crystal; symmetry; functional; result
cesium rubidium silver sulfide CsRb2AgS2; Pnnm; r²SCAN+rVV10; "unit cell volume (12 atoms) 402.8 Å³; volume per atom 33.57 Å³"
rhodium cobalt antimonide Rh2CoSb; I4/mmm; PET-OMat-S (machine-learned potential); "unit cell volume 117.9 Å³; number of atoms in the cell 8"
CoAl; P-3m1; EAM (force field); "unit cell volume 82.34 Å³; number of formula units Z 3"
hafnium zirconium nitride HfZrN2; P4/mmm; revPBE; unit cell volume (4 atoms) 48.51 Å³
Au-In-Sn compound Au4In7Sn; P-43m; AM05; unit cell volume (Z = 1) 280.7 Å³
trigonal tellurium; P3_121; PET-MAD-S 1.6+D3(BJ) (machine-learned potential); "unit cell volume (3 atoms) 104.7 Å³; volume per atom 34.91 Å³"
silver(I) sulfide; P2_12_12_1; DFT-r2SCAN; "unit cell volume 219.5 Å³; number of formula units Z 4; volume per atom 18.29 Å³"
Nb-W-Mo compound Nb5WMo4; P4/mmm; vdW-DF; "unit cell volume 174.0 Å³; number of formula units Z 1"
Lu-In compound LuIn2; Cmmm; DFT-r2SCAN; "unit cell volume 290.2 Å³; number of formula units Z 4"
Cd3SeTe2; I-4m2; PET-MAD-S 1.6 (machine-learned potential); unit cell volume (Z = 2) 396.6 Å³
C3BrN; P21/m; PET-MAD-S 1.6+D3(BJ) (machine-learned potential); "unit cell volume 190.4 Å³; number of atoms in the cell 10"
lanthanum ruthenium platinum silicide La2RuPtSi6; Amm2; DFT (LDA); "unit cell volume (20 atoms) 352.4 Å³; volume per atom 17.62 Å³"